Computed values

According to r2SCAN, ScPdAl (space group Pnma) has a real relative permittivity (n² − k²) at 633 nm of -2.0 and an absorptive part ε_2 of the complex permittivity for 633 nm light of 21.

At the r2SCAN level, CrThB4 (space group #55) shows a real relative permittivity (n² − k²) at 633 nm of 9.3 and an absorptive part ε_2 of the complex permittivity for 633 nm light of 16.

At the r2SCAN level, Al2MnTi (space group #123) shows a real relative permittivity (n² − k²) at 633 nm of -0.96 and an absorptive part ε_2 of the complex permittivity for 633 nm light of 16.

At the r2SCAN level, Ga2Pd8Ge (space group #12) shows a real relative permittivity (n² − k²) at 633 nm of -5.4 and an absorptive part ε_2 of the complex permittivity for 633 nm light of 19.

According to r2SCAN, Hf2TiNiCu2Al3 (space group Amm2) has a real relative permittivity (n² − k²) at 633 nm of 0.59 and an absorptive part ε_2 of the complex permittivity for 633 nm light of 23.

At the r2SCAN level, Ga4CuPd3Sr2 (space group #115) shows a real relative permittivity (n² − k²) at 633 nm of -14 and an absorptive part ε_2 of the complex permittivity for 633 nm light of 12.

According to r2SCAN, Co2CrMo (space group #123) has a real relative permittivity (n² − k²) at 633 nm of 1.2 and an absorptive part ε_2 of the complex permittivity for 633 nm light of 38.

According to r2SCAN, ZnHf2Si2 (space group #12) has a real relative permittivity (n² − k²) at 633 nm of 5.6 and an absorptive part ε_2 of the complex permittivity for 633 nm light of 21.

According to r2SCAN, AgMnY2 (space group #123) has a real relative permittivity (n² − k²) at 633 nm of -5.1 and an absorptive part ε_2 of the complex permittivity for 633 nm light of 7.8.

At the r2SCAN level, GaRh2Mg (space group #123) shows a real relative permittivity (n² − k²) at 633 nm of -0.74 and an absorptive part ε_2 of the complex permittivity for 633 nm light of 16.

At the r2SCAN level, NiCo3Y2 (space group #166) shows a real relative permittivity (n² − k²) at 633 nm of -1.8 and an absorptive part ε_2 of the complex permittivity for 633 nm light of 21.

At the r2SCAN level, Au4LaCa2Sr (space group #166) shows a real relative permittivity (n² − k²) at 633 nm of -8.2 and an absorptive part ε_2 of the complex permittivity for 633 nm light of 6.7.

At the r2SCAN level, Sc3OsC3 (space group Cmcm) shows a real relative permittivity (n² − k²) at 633 nm of 6.5 and an absorptive part ε_2 of the complex permittivity for 633 nm light of 11.

According to r2SCAN, Ba2AuZn4Ge3 (space group P-4m2) has a real relative permittivity (n² − k²) at 633 nm of 6.1 and an absorptive part ε_2 of the complex permittivity for 633 nm light of 20.

At the r2SCAN level, CoPd8 (space group I4/mmm) shows a real relative permittivity (n² − k²) at 633 nm of -17 and an absorptive part ε_2 of the complex permittivity for 633 nm light of 22.

At the r2SCAN level, Ga8Ni3Ca3 (space group #71) shows a real relative permittivity (n² − k²) at 633 nm of -2.7 and an absorptive part ε_2 of the complex permittivity for 633 nm light of 20.

At the r2SCAN+rVV10 level, LaCa3Te4 (space group #65) shows a real relative permittivity (n² − k²) at 633 nm of 4.8 and an absorptive part ε_2 of the complex permittivity for 633 nm light of 0.57.

At the r2SCAN level, Pt4PdSr2Ge3 (space group #115) shows a real relative permittivity (n² − k²) at 633 nm of -3.8 and an absorptive part ε_2 of the complex permittivity for 633 nm light of 14.

At the r2SCAN level, CuBa2Si (space group #38) shows a real relative permittivity (n² − k²) at 633 nm of 5.7 and an absorptive part ε_2 of the complex permittivity for 633 nm light of 15.

According to r2SCAN, Sn3ZnRh2Ca2 (space group #8) has a real relative permittivity (n² − k²) at 633 nm of -1.2 and an absorptive part ε_2 of the complex permittivity for 633 nm light of 13.

According to r2SCAN, CoTa3 (space group #223) has a real relative permittivity (n² − k²) at 633 nm of -6.3 and an absorptive part ε_2 of the complex permittivity for 633 nm light of 42.

At the r2SCAN level, AlIn2AuBa (space group #107) shows a real relative permittivity (n² − k²) at 633 nm of -6.9 and an absorptive part ε_2 of the complex permittivity for 633 nm light of 15.

According to r2SCAN, VWMo (space group C2/m) has a real relative permittivity (n² − k²) at 633 nm of -0.31 and an absorptive part ε_2 of the complex permittivity for 633 nm light of 26.

According to r2SCAN, GaIn4Au3Sr2 (space group #115) has a real relative permittivity (n² − k²) at 633 nm of -14 and an absorptive part ε_2 of the complex permittivity for 633 nm light of 15.

At the r2SCAN level, MnMoWNb (space group #216) shows a real relative permittivity (n² − k²) at 633 nm of -0.50 and an absorptive part ε_2 of the complex permittivity for 633 nm light of 36.

At the r2SCAN level, TiScP (space group #129) shows a real relative permittivity (n² − k²) at 633 nm of 4.5 and an absorptive part ε_2 of the complex permittivity for 633 nm light of 12.

According to r2SCAN+rVV10, BiSn3Y8Te4 (space group #166) has a real relative permittivity (n² − k²) at 633 nm of 6.5 and an absorptive part ε_2 of the complex permittivity for 633 nm light of 12.

At the r2SCAN level, Ru2HfSi (space group Cmcm) shows a real relative permittivity (n² − k²) at 633 nm of 15 and an absorptive part ε_2 of the complex permittivity for 633 nm light of 21.

According to r2SCAN+rVV10, Sn3Tl2Te4 (space group #12) has a real relative permittivity (n² − k²) at 633 nm of 15 and an absorptive part ε_2 of the complex permittivity for 633 nm light of 38.

According to r2SCAN+rVV10, YLaSb (space group #139) has a real relative permittivity (n² − k²) at 633 nm of 1.9 and an absorptive part ε_2 of the complex permittivity for 633 nm light of 13.

At the r2SCAN level, PdNdAs (space group #194) shows a real relative permittivity (n² − k²) at 633 nm of 7.3 and an absorptive part ε_2 of the complex permittivity for 633 nm light of 21.

At the r2SCAN level, Ir6Zn5Ge (space group Cmmm) shows a real relative permittivity (n² − k²) at 633 nm of 2.3 and an absorptive part ε_2 of the complex permittivity for 633 nm light of 11.